| crystal | symmetry | system | functional | remark | result |
|---|---|---|---|---|---|
| BaCu2Se2 | Pnma | +3% biaxial strain in the (001) plane, other dimensions held | evGW@r2SCAN | - | strong-absorption onset (α = 10 μm⁻¹) 2.297 eV; reflectance R at λ = 589 nm 28.38 %; refractive index at 589 nm 3.237; 589 nm extinction coefficient 0.355; refractive index at 193 nm 2.390; 193 nm extinction coefficient 1.868 |
| GeSi5N8 | F-43m | uniaxial [111] strain of -0.8% | PET-OMat-S (machine-learned potential) | - | volume 9 A^3/atom |
| BiTeI | P3m1 | - | r2SCAN+rVV10 | - | mean Bi on-site force constant 86 N/m; mean Te on-site force constant 79 N/m; mean I on-site force constant 41 N/m |
| Ba3Sb2P | P-62m | - | r2SCAN+rVV10 | - | elastic constant C11 52.9 GPa; elastic constant C12 27.2 GPa; elastic constant C13 22.9 GPa; elastic constant C33 55.3 GPa; elastic constant C44 21.8 GPa |
| a-(La0.88Al0.12)2O3 | - | - | r2SCAN+rVV10 | a learned potential made the glass | dens. 6.00 g/cm3 |
| Hf-Fe-Co compound Hf4FeCo2 | R-3m | - | r2SCAN + SOC | - | Co orbital moment for magnetization along the a axis 0.043 μ_B |
| Gd-Ir-Al compound Gd2Ir3Al9 | Cmcm | - | DFT (r2SCAN) | - | 3p-projected electron count per Al site in the occupied bands 2.1; barycentre of the filled part of the Al 3p band referenced to the Fermi energy -3.54 eV |
| HfZrSn2Se8 (hafnium zirconium tin selenide) | P-1 | - | r2SCAN+D3(BJ) | - | average nearest-neighbor distance around Hf (CN = 6) 2.683 Å |
| Li2CeFeH8 | P2/m | - | hybrid DFT (HSE06) | - | calculated lowest direct bandgap 1.53 eV |
| B-type Sc2O3 | C2/m | interstitial lithium, under the most favorable growth conditions for the defect | r2SCAN with HSE06 band edges | further charges may be stable | energy of defect formation with the Fermi level at the gap centre -0.43 eV |
| Tl2BaSnSe4 (thallium barium tin selenide) | I-42m | - | r2SCAN+rVV10 | - | conduction-band effective mass 0.71 m_0 |
| MgCd2S3 (magnesium cadmium sulfide) | Imm2 | holes | HSE06 + SOC | - | peak thermoelectric power factor per relaxation time at 300 K for a thermopower magnitude of 100 μV/K or more 16 ×10¹⁰ W/(m K² s) |